Computed values

When cadmium aluminate [P-42m] is calculated with MACE-MPA-0 (machine-learned potential), the elastic stiffness constant C44 is 36.47 GPa and the Hill-averaged Poisson ratio is 0.325.
When CsBe4As3 [P4/mmm] is calculated with SevenNet-0 (machine-learned potential), the elastic stiffness constant C44 is 20.34 GPa, the Hill-averaged Poisson ratio is 0.298, the longitudinal sound velocity vl (polycrystalline) is 3.960 km s⁻¹, the isotropic aggregate VS is 2.124 km s⁻¹ and the Debye temperature from elastic constants is 263.8 K.
We ran PET-OMat-S (machine-learned potential) on BaCaCu2P2 [P-3m1] and found that its elastic stiffness constant C44 is 38.17 GPa, its Hill-averaged Poisson ratio is 0.222, its longitudinal sound velocity vl (polycrystalline) is 5.053 km s⁻¹, its isotropic aggregate VS is 3.022 km s⁻¹ and its Debye temperature from elastic constants is 361.0 K.
When NiCuIn4 [P4/mmm] is calculated with PET-OMat-S (machine-learned potential), the elastic stiffness constant C44 is 26.76 GPa, the Hill-averaged Poisson ratio is 0.301, the longitudinal sound velocity vl (polycrystalline) is 3.572 km s⁻¹, the isotropic aggregate VS is 1.907 km s⁻¹ and the Debye temperature from elastic constants is 230.7 K.
When LaCa4Mg [P4/mmm] is calculated with PBEsol, the elastic stiffness constant C44 is 16.72 GPa, the polarization-averaged intraband plasma energy is 2.891 eV, the in-plane Drude plasma frequency is 3.262 eV, the c-axis Drude plasma frequency is 1.947 eV, the directionally averaged resistivity–mean free path product is 16.93 10⁻¹⁶ Ω m² and the basal-plane resistivity scaling figure of merit (ρ0λ) is 14.26 10⁻¹⁶ Ω m².
When CrPt4Ag3 [I4/mmm] is calculated with MACE-MPA-0 (machine-learned potential), the elastic stiffness constant C44 is 66.59 GPa, the Hill-averaged Poisson ratio is 0.331, the longitudinal sound velocity vl (polycrystalline) is 3.884 km s⁻¹, the isotropic aggregate VS is 1.952 km s⁻¹ and the Debye temperature from elastic constants is 258.1 K.
When carbon disulfide [P4_2/mnm] (P = 4 GPa) is calculated with SevenNet-0+D3(BJ) (machine-learned potential) (remark: doubtful: it relaxed to a cell whose proportions differ from the given one's by over 8%), the elastic stiffness constant C44 is 5.46 GPa and the Hill-averaged Poisson ratio is 0.413.
We ran MACE-MPA-0 (machine-learned potential) on Mg4PdPtCu6 [R-3m] (superlattice with a 1 + 1 repeat) and found that its elastic stiffness constant C44 is 40.93 GPa, its Hill-averaged Poisson ratio is 0.304, its longitudinal sound velocity vl (polycrystalline) is 4.729 km s⁻¹, its isotropic aggregate VS is 2.507 km s⁻¹ and its Debye temperature from elastic constants is 337.2 K.
We ran PET-MAD-S 1.6 (machine-learned potential) on Rb3KS2 [P-4m2] and found that its elastic stiffness constant C44 is 6.54 GPa, its Hill-averaged Poisson ratio is 0.309, its longitudinal sound velocity vl (polycrystalline) is 3.310 km s⁻¹, its isotropic aggregate VS is 1.742 km s⁻¹ and its Debye temperature from elastic constants is 173.0 K.
When CsRbHg2Bi2 [P4mm] is calculated with MACE-MPA-0 (machine-learned potential), the elastic stiffness constant C44 is 4.15 GPa, the Hill-averaged Poisson ratio is 0.302, the longitudinal sound velocity vl (polycrystalline) is 1.745 km s⁻¹, the isotropic aggregate VS is 0.929 km s⁻¹ and the Debye temperature from elastic constants is 89.74 K.
When MgSn5O6 [P4mm] is calculated with MACE-MPA-0+D3(BJ) (machine-learned potential), the elastic stiffness constant C44 is 10.87 GPa and the Hill-averaged Poisson ratio is 0.332.
When RuCoSi [P4/nmm] is calculated with SevenNet-l3i5 (machine-learned potential), the elastic stiffness constant C44 is 53.96 GPa, the Hill-averaged Poisson ratio is 0.337, the longitudinal sound velocity vl (polycrystalline) is 5.220 km s⁻¹, the isotropic aggregate VS is 2.588 km s⁻¹ and the Debye temperature from elastic constants is 372.8 K.